With LDA, we obtain for KScTe$_2$ (P6$_3$/mmc) a theoretical direct band gap of 1.206 eV. With rev-vdW-DF2, we obtain for NbZn$_2$ (I4/mmm) a N(E) within ~0.2 eV of E$_F$ of 0.312 states/eV per atom and a mean magnitude of the group velocity on the Fermi surface of 6.553 10⁵ m/s. With r²SCAN, we obtain for half-Heusler GdNiBi a mean net atomic charge of Gd from Bader analysis of 1.46 e, a mean net atomic charge of Ni from Bader analysis of -0.71 e and a mean net atomic charge of Bi from Bader analysis of -0.74 e. Calculations on Sr$_5$In$_5$Sn (P$\bar{6}$m2) with r²SCAN yield a volume per atom of 33 A^3/atom. With HSE, we obtain for Rb$_3$BS$_3$ (P2$_1$/c) a theoretical electronic band gap of 3.7 eV. Calculations on Y$_5$ScN$_6$ (C2/m) with r²SCAN yield a G of 131 GPa and a Young's modulus of elasticity of 315 GPa. With EV93, we obtain for Ni$_6$Cu$_5$Al (Immm) (+2% uniaxial strain along [010]) a N(E) within ~0.4 eV of E$_F$ of 1.106 states/eV per atom. Calculations on V$_{\mathrm{Ni}}$ in Ni$_2$Sc$_2$O$_7$ (Fd$\bar{3}$m) (in equilibrium with the phases into which the crystal would decompose) with r²SCAN with HSE06 band edges yield a formation energy at the VBM for charge state +3 of 2.50 eV, a formation energy at the VBM for charge state +1 of 4.06 eV, a formation energy at the VBM for charge state 0 of 5.07 eV, a formation energy at the VBM for charge state -1 of 6.41 eV, a formation energy at the VBM for charge state -2 of 8.80 eV and a formation energy at the VBM for charge state -3 of 10.90 eV.